Simulation summary

[PET-MAD-S 1.6 (machine-learned potential)] Mg2TlAl (F-43m): unit cell volume = 357.3 Å³, number of formula units Z = 4, volume per atom = 22.33 Å³
[r2SCAN] LaYCo (Cm): unit cell volume (Z = 4) = 321.7 Å³, volume per atom = 26.81 Å³
[r2SCAN] Ba3YIn4 (P4/mmm): unit cell volume = 281.8 Å³, number of atoms in the cell = 8
[PET-OMat-S (machine-learned potential)] Sc3Co4Si4 (Immm): volume of the conventional unit cell = 310.3 Å³, number of atoms in the cell = 22
[r2SCAN] Ta3V7Si6 (P-62m): unit-cell volume = 222.4 Å³, number of formula units Z = 1
[r2SCAN-L] alpha-cristobalite GeO2: conventional cell volume = 171.7 Å³, number of atoms in the cell = 12
[PBEsol] CdZnSSe (P3m1): unit cell volume (4 atoms) = 94.33 Å³
[r2SCAN] CePt3Al5 (Pnma): cell volume (36 atoms) = 626.0 Å³, volume per atom = 17.39 Å³
[r2SCAN] ZrNb2Fe5 (R3m): unit-cell volume (hexagonal axes) = 1043 Å³, number of formula units Z = 9
[PET-OMAD-S (machine-learned potential)] Cd2PbHgSTe3 (Pm): cell volume = 275.6 Å³, number of formula units Z = 1
[r2SCAN+rVV10] TiNiSi (C2/m): unit cell volume (Z = 4) = 156.5 Å³
[r2SCAN] LuHf2(CN2)N3 (C2/m): volume of the conventional unit cell = 552.2 Å³, number of atoms in the cell = 36
[r2SCAN] SrOsO3 (Pm-3m): unit cell volume = 62.10 Å³, number of atoms in the cell = 5
[r2SCAN] GePo2O6 (P21/c): unit-cell volume = 260.3 Å³, number of atoms in the cell = 18, volume per atom = 14.46 Å³
[r2SCAN] SrSc4Si5O17 (P21/m): volume of the conventional unit cell = 639.4 Å³, number of atoms in the cell = 54
[r2SCAN+rVV10] NaCaSb (F-43m): unit-cell volume (12 atoms) = 393.7 Å³, volume per atom = 32.81 Å³
[HSE06] Ir2Sb2TeS (P21): volume of the conventional unit cell (12 atoms) = 242.8 Å³
[r2SCAN] BiTe (R-3m): volume of the conventional unit cell (hexagonal axes, Z = 30) = 2154 Å³
[SevenNet-0 (machine-learned potential)] GaAl3P4 (P-43m): volume of the unit cell = 167.0 Å³, number of formula units Z = 1
[PET-OMat-S+D3(BJ) (machine-learned potential)] RbAlS2 (Ama2): cell volume = 488.0 Å³, number of atoms in the cell = 16
[vdW-DF-cx] SnSi7 (P-4m2): volume of the unit cell = 177.7 Å³, number of formula units Z = 1, volume per atom = 22.21 Å³
[HSE06+D3] TiS2 (P63/mmc): unit cell volume (6 atoms) = 109.6 Å³
[PBE] AgAu2Sn (F-43m): unit cell volume (Z = 4) = 315.9 Å³
[r2SCAN] LiPtGa2 (Fm-3m): cell volume = 227.3 Å³, number of atoms in the cell = 16
[r2SCAN] Sc2InAl2N5 (R-3m): cell volume (hexagonal axes) = 312.3 Å³, number of formula units Z = 3, volume per atom = 10.41 Å³
[PBEsol] orthorhombic Ca2Ge: volume of the conventional unit cell (Z = 4) = 322.6 Å³
[r2SCAN] Ag8Ga3 (C2/m): cell volume (Z = 2) = 371.1 Å³
[PET-MAD-S 1.6 (machine-learned potential)] Ba2Ag2SeTeF2 (P4mm): cell volume = 190.6 Å³, number of atoms in the cell = 8
[r2SCAN+rVV10] Mg2HgCdSe4 (I-4): volume of the unit cell = 436.6 Å³, number of atoms in the cell = 16
[GFN1-xTB (tight binding)] InGaAlAs3 (P3m1): cell volume V = 143.1 Å³, number of atoms in the cell = 6, volume per atom = 23.85 Å³
[SevenNet-0 (machine-learned potential)] SrCo4Ge6 (I-42m): unit-cell volume (Z = 2) = 352.3 Å³
[WC] NiHgGa (P42/mmc): unit cell volume (6 atoms) = 102.1 Å³